First-principles data

Formula  Symmetry  Functional  Remark  Total magnetic moment [μB/formula unit]
V5W2Re  P4/mmm, #123  r2SCAN meta-GGA  -  0.00
YZnAsO  P4/nmm, #129  r2SCAN meta-GGA  -  0.00
SrNi4In  F-43m  r2SCAN meta-GGA  -  0.81
CsNaMoCl6  P312, #149  MVS  another spin order may be lower  2.00